Simulation summary

When the (001) surface of NiPt2 [I4/mmm] (ending in Pt over Ni) is calculated with r2SCAN, the perpendicular relaxation of the outermost platinum atoms away from the slab's central plane is -0.01 Å. When Ta₁₁Cr [Cmmm] (ε_biax = -0.8% in the (100) plane) is calculated with PBEsol, the DOS near E_F (about ±0.4 eV) is 1.242 states/eV per atom, the E_strained − E_unstrained is 2.116 meV/atom and the average in-plane stress (tensile positive) is -2.246 GPa. When the point defect V_Zn× in La₄ZnGa₃ [I4/mmm] (Zn-rich chemical potentials) is calculated with r2SCAN, the E_f is 0.78 eV. When Na₆TiI₈ [R3̄m] is calculated with r2SCAN+U+rVV10, the formation energy per atom is -1.37 eV per atom. We ran HISS on ordered PdIrSi₀.₇₅Ge₀.₂₅ [I4mm] and found that its V/N is 15.0 Å³/atom. When ScRuSn [P4/nmm] is calculated with r2SCAN, the DOS at E_F is 0.61 per eV per atom. We ran r2SCAN on Sr₃LaCu₂O₈ [Amm2] and found that its unscreened intraband plasma energy is 3.42 eV, its smallest principal Drude plasma energy ħω_p is 0.86 eV, its energy of the lowest-lying plasmon is 3.05 eV, its width of the transparency window above the plasmon is 0.00 eV, its α_s (opaque sample) is 56 % and its T_vis of a 10 nm film is 64 %. When Pnma SrTa₂O₆(001) with a Pm3̄m NdZn(100) overlayer is calculated with r2SCAN+rVV10 (remark: this method failed a lab check: work of separation), the ideal work of separation (W_sep) is 1.77 J/m2. We ran r2SCAN with HSE06 band edges on the point defect O_N in Zn₂TaN₃ [Cmc2₁] (8b site (0.16, 0.17, 0.38), in equilibrium with the compound's decomposition products) and found that its charge-state +1 formation energy (E_F at the VB maximum) is -1.65 eV and its charge-state -1 formation energy (E_F at the VB maximum) is 4.89 eV. When Ti₈C₃N₂ [C2/m] is calculated with r2SCAN, the unscreened intraband plasma energy is 2.72 eV, the smallest principal Drude plasma energy ħω_p is 2.14 eV, the energy of the lowest-lying plasmon is 17.39 eV, the α_s (opaque sample) is 47 %, the T_vis of a 10 nm film is 28 % and the bandwidth of hyperbolic dispersion is 0.00 eV. We ran r2SCAN on CoIrAl₂ [P4/mmm] and found that its formation energy per atom is -0.80 eV per atom. When BaZr₄(PO₄)₆ [R3̄] (absolute temperature 300 K) is calculated with r2SCAN, the frequency ω at which the normalized cumulative κ_L reaches 90% is 298 cm-1. We ran rVV10 on InSiTe₃ [P3̄1m] (ε_biax = +1.6% in the (0001) plane) (remark: without LO-TO splitting) and found that its highest Γ-point phonon frequency is 454 cm-1. In the lab, Ga2O3 (C2/m) shows a band gap of 4.9 eV (direct). We ran DD-RSH-CAM on Ga2O3 [R3m] and found that its computed width of the largest electronic gap close to E_F is 4.936 eV and its computed E_gap (HOMO-LUMO) is 4.936 eV. When a random mixed crystal of W₁₋ₓNbₓ (x = 0.5) [Im3̄m] is calculated with r2SCAN, the ΔH_mix is -39.7 meV/atom, the symmetric Margules parameter W is -0.159 eV per shared site, the density ρ is 13.68 g/cm³ and the relative volume deviation from Vegard's law is -0.9 %. When a-SiO₂-B₂O₃-Li₂O (molar ratio 88.3:6.1:5.6) is calculated with r2SCAN+rVV10 (remark: a learned potential made the glass), the harmonic c_V at 100 K is 0.280 J/g·K, the harmonic c_V at 150 K is 0.438 J/g·K, the harmonic c_V at 200 K is 0.571 J/g·K, the harmonic c_V at 250 K is 0.684 J/g·K, the harmonic c_V at 300 K is 0.779 J/g·K and the harmonic c_V at 400 K is 0.926 J/g·K. When Bi2O3(SeO4) [P1] is calculated with r2SCAN, the n(Bi 6s) per atom summed over filled states is 1.6, the occupied Bi 6s band centre relative to the VBM is -8.05 eV, the n(Bi 6p) per atom summed over filled states is 1.2, the occupied Bi 6p band centre relative to the VBM is -3.68 eV, the n(Se 4p) per atom summed over filled states is 1.4 and the occupied Se 4p band centre relative to the VBM is -5.90 eV. When RaNi₃V₂O₈(OH)₂ [R3̄m] is calculated with r2SCAN+U shifted to the HSE06 gap, the refractive index extrapolated to infinite wavelength is 2.01, the high-frequency dielectric constant ε_∞ is 4.03, the n(589 nm) is 2.06, the zero-frequency electronic birefringence Δn(0) is 0.046, the birefringence at a wavelength of 589 nm is 0.043 and the Abbe's number is 25. When Hf6Co5Ni [Immm] is calculated with r2SCAN, the computed electronic band gap is 0.00 eV. We ran HSE06 on TiBrCl [Pmn2₁] and found that its largest sphere-integrated Ti moment magnitude is 1.55 μB. We ran r2SCAN+U on Mn₂ZrSnO₆ [R3] and found that its average self-force constant of Mn is 136 N/m, its average self-force constant of Zr is 334 N/m, its average self-force constant of Sn is 407 N/m and its average self-force constant of O is 186 N/m. We ran r2SCAN on LaErO3 [Pnma] (at 300 K) and found that its heat-carrier mean free path (median) is 27 nm, its v_median of heat-carrying phonons is 2.7 km/s and its median τ_ph (heat carriers) is 7.8 ps. We ran r2SCAN on PdRuO₄ [P2₁/c] and found that its energy separation to the next valence band of the same spin is 0.00 eV. When GeSi2 [Imma] is calculated with PET-OMat-S (machine-learned potential), the average κ_L at 300 K is 46.62 W/(m·K) and the orientation-averaged phonon thermal conductivity at 300 K for isotopically pure material is 52.06 W/(m·K). We ran HSE06+SOC on electrons in ZrTi2Ni9 [R-3m] and found that its Seebeck coefficient at 900 K and a carrier concentration of 1e+18 cm⁻³ is 16 uV/K, its Seebeck coefficient at 900 K and a carrier concentration of 1e+19 cm⁻³ is 16 uV/K, its Seebeck coefficient at 900 K and a carrier concentration of 1e+20 cm⁻³ is 15 uV/K and its Seebeck coefficient at 900 K and a carrier concentration of 1e+21 cm⁻³ is 8 uV/K. In experiments on Cu2O (Pn-3m), the highest zone-centre phonon is 79 meV (Γ4- (Γ15-) mode). When Cu₂O [Fm3̄m] is calculated with MACE-MPA-0 (machine-learned potential) (remark: without LO-TO splitting), the highest Γ-point phonon frequency is 116 cm-1. When Bi₅SbS₄Te₅ [P3m1] (+2% biaxial (0001) strain at constant perpendicular cell length) is calculated with HSE06+D3, the computed minimum direct energy gap is 0.666 eV, the E_strained − E_unstrained is 6.984 meV/atom and the average in-plane stress (tensile positive) is 1.820 GPa. We ran r2SCAN+rVV10 on Hf₂SbSe₆ [C2/m] and found that its Im ε_inter at ħω = 0.5 eV is 2.8, its Im ε_inter at ħω = 0.75 eV is 4.9, its Im ε_inter at ħω = 1 eV is 5.5, its Im ε_inter at ħω = 1.25 eV is 3.1, its Im ε_inter at ħω = 1.5 eV is 5.2 and its Im ε_inter at ħω = 2 eV is 8.4. When I4mm Pb₂ZrTiO₆(110) [perovskite (100)] with an Im3̄m Li(111) overlayer is calculated with r2SCAN+rVV10, the smallest cross-interface atomic separation is 1.80 Å and the dipole potential step across the interface is 0.00 eV. When Pnnm PtO2(110) on I-42m Cu2CdSnTe4(001) is calculated with r2SCAN+rVV10, the ideal work of separation (W_sep) is 1.51 J/m2, the smallest cross-interface atomic separation is 1.94 Å and the dipole potential step across the interface is 2.45 eV. When GeSi₂As₃ [C2/m] is calculated with r2SCAN and r2SCAN+rVV10, the high-frequency dielectric constant ε_∞ is 10.2, the vibrational part of the static dielectric constant is 0.66, the RI is 3.20, the linear birefringence is 0.462, the optical reflectivity at photon energies below E_g is 0.274 and the electronic part of the polarisability (α_el) is 25.1 Å³ per formula unit. When the point defect La_Al in Al₇BN₈ [Cm] (4b lattice site, (x, y, z) = (0.34, 0.24, 0.17), growth limit where this defect forms most easily) is calculated with r2SCAN with HSE06 band edges (remark: further charges may be stable), the charge-state -4 formation energy (E_F at the VB maximum) is 23.76 eV.